Simulation summary

## Cu2MgSnS4 (space group I-42m)
r2SCAN meta-GGA results
average partial charge on copper by Bader partitioning: 0.53 e
average partial charge on magnesium by Bader partitioning: 1.67 e
average partial charge on tin by Bader partitioning: 1.53 e
average partial charge on sulfur by Bader partitioning: -1.06 e

## alpha-cobalt metavanadate
r2SCAN+U results
average partial charge on cobalt by Bader partitioning: 1.52 e
average partial charge on vanadium by Bader partitioning: 2.33 e
average partial charge on oxygen by Bader partitioning: -1.03 e

## Sr5Ga2P6 (space group Pbam, orthorhombic)
r2SCAN+rVV10 results
average partial charge on strontium by Bader partitioning: 1.42 e
average partial charge on gallium by Bader partitioning: 0.65 e
average partial charge on phosphorus by Bader partitioning: -1.40 e

## ScZr2Sn (space group Cmcm)
r2SCAN meta-GGA results
average partial charge on scandium by Bader partitioning: 1.47 e
average partial charge on zirconium by Bader partitioning: 0.27 e
average partial charge on tin by Bader partitioning: -2.01 e